Compound	Space group	Functional	POP share of the total electron scattering rate at 900 K (pure crystal) [%]	n-type power factor anisotropy at 900 K (AMSET, best-axis peak over worst-axis value at the same doping)	Maximum n-type power factor along the best axis at 900 K (AMSET) [μW/(cm K²)]	n-type electrical conductivity from AMSET at a carrier density of 10¹⁹ cm⁻³ and T = 900 K [S/cm]	Electron drift mobility μ computed using AMSET at a carrier density of 10¹⁹ cm⁻³ and 900 K [cm²/Vs]
mercury beryllium sulfide HgBeS2	I-42d, tetragonal	AMSET without the carriers' screening of phonons (r2SCAN's bands fitted to HSE06's, with spin-orbit coupling)	98	1.6	3.4	28	18
bismuth gallium sulfide BiGa2S4	P4/nnc, tetragonal	AMSET without the carriers' screening of phonons (r2SCAN's bands fitted to HSE06's, with spin-orbit coupling)	95	1.4	1.1	1	0.0